Calculated properties

Mg2HgO3 (space group C2/m) by r2SCAN+D3(BJ) => unit cell volume 266.4 Å³, number of formula units Z 4
KAsO3 (potassium metaarsenate) (space group P-1, no. 2) by DFT-r2SCAN => unit cell volume (Z = 6) 528.0 Å³
WCoNi6 (space group Fmmm) by EAM (force field) => unit cell volume 365.7 Å³, number of atoms in the cell 32
NaCl-type hafnium(IV) carbide by DFT-PBEsol => unit cell volume 97.95 Å³, number of atoms in the cell 8